DFT-PBEsol gives rhombohedral Zn2HfSnO6 (R3) a unit cell volume (hexagonal axes, 30 atoms) of 343.1 Å³.
r²SCAN+rVV10 predicts that monoclinic AgCd2InS4 (Cm) has a unit cell volume (16 atoms) of 394.2 Å³ and a volume per atom of 24.64 Å³.
vdW-DF2 predicts that orthorhombic MgTiCdGa (Pmmm) has a unit cell volume (4 atoms) of 77.42 Å³ and a volume per atom of 19.35 Å³.
DFT-PBE predicts that rhombohedral Li4PCl (R-3m) has a unit cell volume (hexagonal axes, Z = 3) of 336.7 Å³ and a volume per atom of 18.70 Å³.
PBE0 predicts that triclinic Ca2ZrTiSi2O10 (P-1) has a unit cell volume of 193.9 Å³, a number of formula units Z of 1 and a volume per atom of 12.12 Å³.
DFT (r2SCAN) predicts that orthorhombic ordered W0.5Mo0.5O3 (Cmmm) has a unit cell volume (48 atoms) of 719.8 Å³.
r²SCAN+rVV10 gives Y4Rh3PtBiTe3 (R3m) a unit cell volume (hexagonal axes) of 835.6 Å³ and a number of formula units Z of 3.
PET-OMat-S (machine-learned potential) gives orthorhombic Cr3Co13 (Amm2) a unit cell volume of 345.7 Å³ and a number of atoms in the cell of 32.
HISS gives cubic MgScPdNi (F-43m) a unit cell volume (Z = 4) of 255.0 Å³.
GFN1-xTB (tight binding) predicts that orthorhombic GaAlAs2 (Pmn21) has a unit cell volume of 182.4 Å³ and a number of formula units Z of 2.
PBEsol+SOC predicts that HfPdAgCd (F-43m) has a unit cell volume of 280.0 Å³ and a number of atoms in the cell of 16.
DFT (r2SCAN) gives tetragonal CsCuF4 (I4/mcm) a unit cell volume (24 atoms) of 471.1 Å³ and a volume per atom of 19.63 Å³.